Calculated properties

In8Zn3Ba3 (Immm, no. 71) | r2SCAN | average QTAIM charge of Ba 1.17 e | average QTAIM charge of Zn -0.21 e | average QTAIM charge of In -0.36 e
C6H5O4N3(110) surface (P-1, no. 2) | r²SCAN+rVV10 | surface energy γ 0.2 J/m²
Au4TiMg (P4/mmm, no. 123) | r2SCAN (remark: metallic, and in good metals electrons carry most of the heat) | Pugh's ductility index (B/G) 3.32 | speed of sound (longitudinal) 3.65 km/s | shear sound velocity 1.69 km/s | v_m 1.90 km/s | Θ_D 219 K | minimum lattice thermal conductivity 0.59 W/(m K)
Sr2PdGe2 (C2/m) | r2SCAN | strontium 4d density of states at the Fermi energy per eV per strontium atom 0.36 | palladium 4d density of states at the Fermi energy per eV per palladium atom 0.26 | germanium 4s density of states at the Fermi energy per eV per germanium atom 0.017 | germanium 4p density of states at the Fermi energy per eV per germanium atom 0.67
YTiSn (P4/nmm) | r2SCAN | rigidity modulus 44.5 GPa | Young's modulus 113 GPa | ν 0.27 | density 5.85 g cm⁻³ | bulk modulus of elasticity 80.7 GPa | universal anisotropy factor A_U 1.4
TaLiO2 (P63/mmc, no. 194) | r2SCAN | root mean square atomic displacement (Li, ∥ c, 298 K) 0.100 Å | u_rms of Li perpendicular to c at 298 K 0.117 Å | root mean square atomic displacement (Ta, ∥ c, 298 K) 0.049 Å | u_rms of Ta perpendicular to c at 298 K 0.041 Å | root mean square atomic displacement (O, ∥ c, 298 K) 0.062 Å | u_rms of O perpendicular to c at 298 K 0.062 Å
PdBa6As2N (P21/c, no. 14) | HSE06 | theoretical smallest direct band-gap energy E_g,dir 0.11 eV
NdMoO4Br (P-1), Br vacancy, site 2i at 0.24 0.03 0.48 | r²SCAN with HSE06 band edges (remark: further charges may be stable; 4f levels left out) | trap level E_t − E_v (+/0) 1.95 eV | trap depth E_c − E_t (+/0) 1.12 eV
InScS3 (Cmc21, no. 36) | optB86b-vdW | V/N 23 Å³/atom
Zn9Au3Y (C2/m, no. 12) | r2SCAN | hyperbolic bandwidth 0.00 eV | mean interband ε″ (800–2500 nm) 57
Cd2PI (I-42d, no. 122) | HSE06 | theoretical E_gap 2.0 eV
AlYCa (P63/mmc, no. 194) | r2SCAN | V/N 27 Å³/atom
Rh2SrB2 (Fddd, no. 70) | r2SCAN | Sr-projected ⟨ω_ph⟩ 126 cm⁻¹ | Rh-projected ⟨ω_ph⟩ 188 cm⁻¹ | B-projected ⟨ω_ph⟩ 488 cm⁻¹
SrLi2GeSe4 (I-42m, no. 121), at 1.5 GPa | r2SCAN | V/N 23 Å³/atom
Co9SmSi2 (I41/amd, no. 141) | r2SCAN | ΔE_f -0.2 eV atom⁻¹
CdMg2Te3 (Cc, no. 9) | r²SCAN and r²SCAN+rVV10 (remark: signs depend on the cell's orientation) | r33 Pockels coefficient 3.65 pm/V | r21 Pockels coefficient 2.46 pm/V | r62 Pockels coefficient 2.40 pm/V | r11 Pockels coefficient -2.32 pm/V | r23 Pockels coefficient -1.72 pm/V | r42 Pockels coefficient -1.69 pm/V
γ-selenium dioxide | DD-r²SCANH with spin-orbit coupling | theoretical E_gap 6.1 eV
MnAgNaH6 (F-43m, no. 216) | MACE-MPA-0 (machine-learned potential) (remark: without LO-TO splitting) | highest optical phonon frequency at Γ 1763 cm⁻¹
Ir7Ti5 (P-3m1, no. 164) | PBEsol+DMFT | long-time d-shell moment in the paramagnet (maximum over sites) 0.289 μB | max. instantaneous d moment 1.639 μB | ratio of the quasiparticle effective mass to the band mass 1.176
Ga2CS (I-42d, no. 122), -2.4% biaxial strain parallel to (100) | PBEsol+D3(BJ) | elastic strain energy 10.78 meV atom⁻¹ | mean in-plane stress (negative in compression) -4.779 GPa
Fe2PtNi (I4/mmm), (100) surface, 3.6 Å film | PBEsol+SOC (remark: doubtful: it includes the strain energy of another functional's geometry) | surface energy γ 2.6 J/m²
trigonal chromium(III) sulfide(2-1-14) surface, top layer 3 S, then 4 Cr, from the bulk band edges | HSE06 | surface IP 6.2 eV
AgNCO (P21/m, no. 11), sulfur incorporated on the oxygen sublattice, on 1 of 8 sublattice sites | rVV10 (remark: doubtful: it relaxed to a cell whose proportions differ from the given one's by over 8%) | substitution energy E_sub 0.9 eV
AuSe (gold monoselenide) (C2/c, no. 15) | r2SCAN | ε_2^inter(0.5 eV) 36 | ε_2^inter(0.75 eV) 9.2 | ε_2^inter(1 eV) 4.5 | ε_2^inter(1.25 eV) 3.2 | ε_2^inter(1.5 eV) 3.3 | ε_2^inter(2 eV) 8.0